compound & symmetry & system & method & remark & result & measured \\
\hline
Rb3RhH6 & Fm-3m & -2.4% [110] uniaxial strain & HISS+SOC & - & calculated minimum direct band gap 5.152 eV & - \\
Na3Ag2SbO6 & C2/m & - & r2SCAN meta-GGA & - & absolute value of the spin moment μS at the Ag site (SOC included) 0.39 μ_B & - \\
Ta3WNi2N(110) & Fd-3m & ISPIN = 1 & r2SCAN meta-GGA & - & surface energy γ 3.20 J m⁻² & - \\
TaMo3 & Imma & - & r2SCAN meta-GGA & - & worst-axis resistivity scaling figure of merit ρ0 × λ 13.9 ×10⁻¹⁶ Ω m² & - \\
NiRhF6 & R-3 & - & r2SCAN+U & - & E_hull 0.0 meV per atom; mass density 4.81 g/cc & - \\
MgCd3Te4 & Amm2 & Cr on Mg's site & r2SCAN+rVV10 with HSE06 band edges & - & (0/+1) donor level above the valence band 0.38 eV; donor ionization energy (0/+1) 1.54 eV; acceptor ionization energy (-1/0) 1.39 eV; (-1/0) acceptor level below the conduction band 0.53 eV & - \\
CuGaSe2 & P-4m2 & temperature: 300 & Boltzmann equation in r2SCAN & - & orientation-averaged phonon thermal conductivity at 300 K from r²SCAN Boltzmann transport calculations 9.40 W/(m K); lattice thermal conductivity along the least conductive direction at 300 K (BTE, r2SCAN) 7.81 W/(m K); lattice thermal conductivity anisotropy ratio κ_max/κ_min at 300 K (BTE, r2SCAN) 1.31; r2SCAN average phonon linewidth-to-frequency ratio at 300 K 1.9 %; fractional contribution of intermode tunnelling to κph at T = 300 K from the phonon Boltzmann equation in r2SCAN 1.00 % & - \\
Zr2ZnGa & P4/mmm & - & r2SCAN meta-GGA & - & DOS at the Fermi level 0.77 per eV per atom & - \\
lanthanum zirconate pyrochlore & - & lanthanum-site magnesium (Mg_La) & r2SCAN with HSE06 band edges & further charges may be stable & number of singly occupied orbitals in the +2 charge state 1; number of singly occupied orbitals in the 0 charge state 1; number of singly occupied orbitals in the -1 charge state 0.00 & - \\
tetragonal NbRu(101)/tetragonal MgSb2O6(100) junction & - & - & r2SCAN+rVV10 & this method failed a lab check: work of separation & ideal work of separation (W_sep) 3.97 J m⁻² & - \\
Mg2Cd2Te3Se(11-1) & C2 & top layer Mg, then Te and, on the other side, top layer MgCdTeSe, then CdTe & r2SCAN+rVV10 & - & mean surface excess energy per unit area 0.46 J m⁻²; mean direction-averaged surface stress (tensile positive) 0.2 N/m & - \\
Sc2PBi & P63/mmc & - & GGA-PBEsol & - & lowest q = 0 optical phonon frequency ν_opt (minus sign if imaginary) 51.74 1/cm & - \\
12H-Na2Ba6Ru2V2O17 & - & - & r2SCAN meta-GGA & - & calculated minimum vertical gap between the valence and conduction bands 1.59 eV & - \\
cadmium selenide & R3m & -3% [1-100] uniaxial strain & TASK & - & calculated minimum direct band gap 1.927 eV & unstrained CdSe (P63mc): band gap = 1.75 eV (298 K) \\
CaPtCuGa2 & I-4m2 & neutral copper-on-gallium antisite (Cu_Ga), 25-atom host supercell, chemical potentials taken from the elemental phases & r2SCAN+D3(BJ)+SOC & - & defect formation enthalpy ΔHf 1.04 eV & - \\
Co2Ni & Cmcm & - & GGA-PBEsol & - & λep (minority spin) 0.46; electron–phonon transport coupling constant λtr for minority-spin carriers 0.46 & - \\
CaAu2SnSe4 & I222 & - & HSE06 with spin–orbit coupling & - & undoped thermopower at 900 K with ∇T along a -684 μV K⁻¹; thermopower S (undoped, b direction, 900 K) 42 μV K⁻¹; thermoelectric power of the undoped crystal parallel to the c axis at 900 K 432 μV K⁻¹ & - \\
YPdSn3 & Cmmm & - & r2SCAN meta-GGA & - & DOS at the Fermi level 0.27 per eV per atom & - \\
ZnGePAs(010) & Cc & 11.8 Å slab & r2SCAN meta-GGA & - & surface ionisation energy 5.35 eV & - \\
In4Se5S & C2/m & - & r2SCAN+rVV10 & - & onset of interband transitions 0.54 eV; αs (opaque sample) 68 %; luminous transmittance T_lum for a 10 nm thin film 55 %; hyperbolic bandwidth 0.00 eV; average imaginary part of the interband relative permittivity (800–2500 nm) 2.3 & - \\
orthorhombic Ag5SbS4(010) on hexagonal BN(0001) & - & - & r2SCAN+rVV10 with HSE06 band edges & - & valence band step from the substrate to the film 0.41 eV; conduction band step from the substrate to the film -3.63 eV & - \\
AuCrGeS3 & Cmcm & - & r2SCAN meta-GGA & - & valence-band separation Ev1 − Ev2 within the VBM spin channel 0.00 eV & - \\
TlFeO3 & R3m & - & r2SCAN meta-GGA & - & bulk modulus K 169 GPa & - \\
Zn2(BO3)(OH) & P21 & - & r2SCAN meta-GGA & - & maximum polar LO phonon wavenumber 3554 1/cm & - \\
LaMg2MnGaP4 & Cm & - & r2SCAN+rVV10 & - & site magnetic moment (max.) 3.93 μ_B; net magnetization 0.00 T; energy of the lowest non-ferromagnetic order relative to the ferromagnetic state -154 meV per magnetic atom & - \\
α-aluminium oxide & - & oxygen-site nitrogen complexed with oxygen-site nitrogen (N_O–N_O) & PBE0 & - & (+1/+2) double donor level above the valence band 2.49 eV; (0/+1) donor level above the valence band 2.72 eV; acceptor ionization energy (-1/0) 3.98 eV; (-2/-1) double acceptor level above the valence band 4.08 eV & - \\
PtSbTe4 & P2/m & - & r2SCAN+rVV10 & - & worst-axis resistivity scaling figure of merit ρ0 × λ 29.4 ×10⁻¹⁶ Ω m² & - \\
FeSi2 & Cmce & - & r2SCAN meta-GGA & - & mean Fe on-site force constant 304 N/m; mean Si on-site force constant 231 N/m & - \\
KCoRhF6 & P312 & - & r2SCAN+U & - & net magnetization 0.25 T & - \\
LaY4Ta2O12 & Cm & - & GGA-PBEsol & - & VRH shear modulus G 68.34 GPa; Hill Young's modulus EH 179.3 GPa; highest Γ-point phonon frequency of the simulation cell 750.7 1/cm; E_mix (ref. La5Ta2O12 and Y5Ta2O12, both C2/m) 15.07 meV per atom; Voigt-Reuss-Hill Poisson ratio ν_VRH 0.312; longitudinal acoustic velocity (polycrystalline average) 6.086 km s⁻¹ & - \\
Sr2LaFe3O9 & P-3m1 & (0001) biaxial strain, ε = -1% & PBEsol+DMFT & - & largest persistent d-electron local moment in the paramagnet 3.980 μ_B; highest instantaneous on-site magnetic moment of the d electrons 4.106 μ_B & - \\
CsRbMnCl4 & P21/m & - & r2SCAN+U+rVV10 shifted to the HSE06 gap & - & E_onset (direct absorption, α = 1/μm) 5.62 eV; calculated energy difference ΔE (absorption onset minus band gap) 0.33 eV; E_onset (direct absorption, α = 10/μm) 6.58 eV; α_direct at λ = 589 nm 0.00 per μm; ideal solar cell efficiency for a 0.5 μm thick absorber with direct absorption only 0.0 % & - \\